Simulation summary

DFT (r2SCAN) gives the cobalt iridium boride Co₆Ir₂B (P4₂/m) a total magnetic moment per atom of 1.40 μB/atom.
DFT (r2SCAN) predicts that the gold aluminum oxide Au₅Al₆O₁₂ (P-62m) has a shear modulus of 73 GPa and an elastic modulus of 192 GPa.
DFT (r2SCAN) predicts that the (110) face of yttrium rhodium oxide YRh₃O₆ (Cmmm) (top layer 2 O, then YRh) has a work function Φ of 6.38 eV.
DFT (r2SCAN) predicts that the interface between Sc₃Si₅ and 4H-SiC (0001) has an interfacial energy σ of 1.32 J/m2.
DFT (r2SCAN) gives V3Mo5 (P4/mmm) (-1% biaxial strain in the (001) plane) a lowest optical phonon frequency at Γ (imaginary shown as negative) of 70.56 cm-1.
TASK gives Ag₂Se₄SiSr (I-42m) (constrained to the BaAg₂SiSe₄ lattice) a calculated bandgap energy of 1.39 eV.
r2SCAN+rVV10 shifted to the HSE06 gap gives AsP3 (Pm) a calculated optical absorption onset relative to Eg of 0.11 eV, a threshold energy for direct absorption of 10 per micrometer of 2.01 eV, a direct absorption coefficient at 589 nm of 10 per μm and an ideal solar cell efficiency for a 0.5 μm thick absorber with direct absorption only of 9.5 %.
r2SCAN + spin-orbit coupling predicts that p-type carriers in spinel Al₂CdS₄ has a thermopower S with 1e+18 carriers/cm³ at 900 K of 791 μV K⁻¹, a thermopower S with 1e+19 carriers/cm³ at 900 K of 592 μV K⁻¹, a thermopower S with 1e+20 carriers/cm³ at 900 K of 394 μV K⁻¹ and a thermopower S with 1e+21 carriers/cm³ at 900 K of 197 μV K⁻¹.
r2SCAN with HSE06 band edges predicts that a vacant silicon site in BaHfO₉Si₃ (P-6c2) has an E(2+/+) - E_VBM of 1.18 eV, an E_CBM - E(2+/+) of 5.30 eV, an E(+/0) - E_VBM of 1.48 eV, an E_CBM - E(+/0) of 5.00 eV, an E(0/-) - E_VBM of 2.63 eV and an E_CBM - E(0/-) of 3.85 eV.
DFT-LDA predicts that BaCu₂Ga intermetallic (C2/m) (remark: doubtful) has a density of states within about 0.4 eV of the Fermi energy of 0.610 states/eV per atom.
r2SCAN + spin-orbit coupling predicts that C4H18CaCl2O8 (C2/c) has a band gap Eg including spin-orbit coupling (r2SCAN) of 5.86 eV.
DFT (r2SCAN) predicts that Sr2PdCu3Ga4 (P-4m2) has a shear modulus of 26.5 GPa, an elastic modulus of 70.6 GPa, a transverse contraction ratio of 0.33, a volumetric mass density of 6.55 g/cm3, a bulk modulus (K) of 71.0 GPa and a universal anisotropy index A^U of 1.1.
r2SCAN + spin-orbit coupling predicts that n-type conduction in ordered GeTe₀.₂₅Se₀.₇₅ (Pmn2₁) (remark: The undoped crystal's own electrons and holes change the coefficient by 10 μV/K or more up to 10¹⁸ per cm³ at 600 K and up to 10¹⁹ at 900 K, and the second set's often at heavier doping and lower temperature too. Those values, of which some even have their sign reversed, hang on the gap, and on giving electrons and holes the same relaxation time. r2SCAN usually makes a gap too narrow. HSE06 gives these bands a gap of 0.81 eV) has a thermopower S with 1e+18 carriers/cm³ at 600 K of -542 μV K⁻¹, a thermopower S with 1e+19 carriers/cm³ at 600 K of -400 μV K⁻¹, a thermopower S with 1e+20 carriers/cm³ at 600 K of -220 μV K⁻¹ and a thermopower S with 1e+21 carriers/cm³ at 600 K of -103 μV K⁻¹.
r2SCAN+rVV10 shifted to the HSE06 gap gives the cesium rubidium gold sulfide Cs₃RbAu₆S₅ (P31m) a threshold energy for direct absorption of 1 per micrometer of 3.34 eV, a calculated optical absorption onset relative to Eg of 0.26 eV, a threshold energy for direct absorption of 10 per micrometer of 3.93 eV, a direct absorption coefficient at 589 nm of 0.00 per μm and an ideal solar cell efficiency for a 0.5 μm thick absorber with direct absorption only of 2.1 %.
r2SCAN+rVV10 with HSE06 band edges gives interstitial antimony in Sb₃ScTe₆ (R-3m) (in the growth limit that most favours this defect) (remark: further charges may be stable) a formation energy E_f of the defect with charge +1 for a Fermi level at the top of the valence band of 1.51 eV.
DFT (r2SCAN) gives the (10-10) face of Fe₇Co₂ intermetallic (P-3m1) (3.4 Å slab) a total magnetic moment per atom of 2.74 μB/atom.